DFT results

Within r2SCAN, Ir2VAl in P4/mmm, tetragonal is found to have a density of states at the Fermi level of 0.39 per eV per atom.